{"compound": "Zn₃Mg₂O₅", "space_group": "R3m", "method": "SevenNet-l3i5 (machine-learned potential)", "unit cell volume (hexagonal axes) [Å³]": 370.4, "number of formula units Z": 3}
{"compound": "ordered Hg₀.₇₅Zn₀.₂₅Te", "space_group": "Fmm2", "method": "MACE-MPA-0 (machine-learned potential)", "unit cell volume (32 atoms) [Å³]": 1124}
{"compound": "Bi₂CdSr", "space_group": "I4/mmm", "method": "DFT-r2SCAN", "unit cell volume [Å³]": 509.0, "number of formula units Z": 4}
{"compound": "Th₂GeSe", "space_group": "R3̄m", "method": "r2SCAN+rVV10", "unit cell volume (hexagonal axes, Z = 3) [Å³]": 326.4}
{"compound": "Sn₂Hg₃Se₅", "space_group": "I4/mmm", "method": "PET-OMat-S (machine-learned potential)", "unit cell volume (Z = 2) [Å³]": 514.5, "volume per atom [Å³]": 25.73}
{"compound": "SnSc₂Se₅", "space_group": "C2/m", "method": "r2SCAN+rVV10", "unit cell volume [Å³]": 2408, "number of formula units Z": 12, "volume per atom [Å³]": 25.08}
{"compound": "Ag2HgSiS3Se", "space_group": "Cm", "method": "DFT-PBEsol", "unit cell volume (Z = 2) [Å³]": 358.5, "volume per atom [Å³]": 22.41}
{"compound": "Ga₂Sr₃O₆", "space_group": "R3̄c", "method": "HSEsol", "unit cell volume (hexagonal axes, 198 atoms) [Å³]": 3113}
{"compound": "Ta₄Si₅As₃", "space_group": "P4mm", "method": "DFT-r2SCAN", "unit cell volume [Å³]": 190.7, "number of formula units Z": 1, "volume per atom [Å³]": 15.89}
{"compound": "Er₂(C₂O₄)(HPO₃)₂·4H₂O", "space_group": "P1̄", "method": "DFT-r2SCAN", "unit cell volume [Å³]": 303.6, "number of atoms in the cell": 30}
{"compound": "rock salt MgO", "method": "DFT (LDA)", "unit cell volume [Å³]": 72.09, "number of formula units Z": 4, "volume per atom [Å³]": 9.011}
{"compound": "Hf₃SiN₂", "space_group": "P6₃/mmc", "method": "DFT-r2SCAN", "unit cell volume [Å³]": 163.7, "number of atoms in the cell": 12}
{"compound": "GaPdTm", "space_group": "Pnma", "method": "DFT-PBE", "unit cell volume [Å³]": 231.5, "number of formula units Z": 4, "volume per atom [Å³]": 19.29}
{"compound": "AlIn₄P₅", "space_group": "I4̄m2", "method": "PET-OMAD-S (machine-learned potential)", "unit cell volume [Å³]": 486.2, "number of formula units Z": 2, "volume per atom [Å³]": 24.31}
{"compound": "DyPt2Si", "space_group": "Pnma", "method": "DFT-r2SCAN", "unit cell volume (16 atoms) [Å³]": 277.9, "volume per atom [Å³]": 17.37}
{"compound": "CdMg₃Te₄", "space_group": "P4̄3m", "method": "DFT-PBEsol", "unit cell volume [Å³]": 268.7, "number of formula units Z": 1}
{"compound": "Ba₂NF", "space_group": "R3̄m", "method": "DFT-PBEsol", "unit cell volume (hexagonal axes, Z = 3) [Å³]": 267.2}
{"compound": "Nb₂BiGe₂Sb", "space_group": "P4mm", "method": "PET-OMat-S (machine-learned potential)", "unit cell volume (Z = 1) [Å³]": 120.9, "volume per atom [Å³]": 20.15}
{"compound": "Ag₂RhZr", "space_group": "I4/mmm", "method": "SG4", "unit cell volume [Å³]": 132.2, "number of formula units Z": 2, "volume per atom [Å³]": 16.53}
{"compound": "MnZr(BO3)2", "space_group": "R-3", "method": "r2SCAN+U", "unit cell volume (hexagonal axes, 30 atoms) [Å³]": 312.6, "volume per atom [Å³]": 10.42}
{"compound": "Ni₆Li₂B", "space_group": "P4/mmm", "method": "DFT-r2SCAN", "unit cell volume [Å³]": 95.22, "number of formula units Z": 1}
{"compound": "InIr₂Mg₃La₃", "space_group": "P6̄2m", "method": "DFT-r2SCAN", "unit cell volume (9 atoms) [Å³]": 216.5, "volume per atom [Å³]": 24.06}
{"compound": "WMo₄Ta", "space_group": "Amm2", "method": "EAM (force field)", "unit cell volume (Z = 2) [Å³]": 192.5}
{"compound": "PbGe₂Si₅", "space_group": "Fmm2", "method": "optB88-vdW", "unit cell volume [Å³]": 754.9, "number of formula units Z": 4}
{"compound": "SnPb₆O₈", "space_group": "Fm3̄m", "method": "DFT-PBEsol", "unit cell volume [Å³]": 1067, "number of formula units Z": 4}
{"compound": "BiNaTe₂", "space_group": "I4₁/amd", "method": "DFT-r2SCAN", "unit cell volume (16 atoms) [Å³]": 519.8}
{"compound": "RuPt", "space_group": "P4/mmm", "method": "DFT-HSE06", "unit cell volume [Å³]": 28.24, "number of formula units Z": 1}
{"compound": "Pt₈WNb₃", "space_group": "Immm", "method": "DFT-r2SCAN", "unit cell volume [Å³]": 385.0, "number of atoms in the cell": 24}
{"compound": "NbFe₂Br₈", "space_group": "C2/m", "method": "r2SCAN+U+rVV10", "unit cell volume [Å³]": 652.7, "number of formula units Z": 2, "volume per atom [Å³]": 29.67}
{"compound": "rock-salt ZnS", "space_group": "Fm-3m", "method": "PBE+D3", "unit cell volume (Z = 4) [Å³]": 129.1}
{"compound": "Dy2O2Se", "space_group": "P-3m1", "method": "DFT-r2SCAN", "unit cell volume [Å³]": 85.90, "number of atoms in the cell": 5}
{"compound": "CsY2Br7", "space_group": "Cmmm", "method": "SevenNet-l3i5 (machine-learned potential)", "unit cell volume [Å³]": 751.3, "number of formula units Z": 2}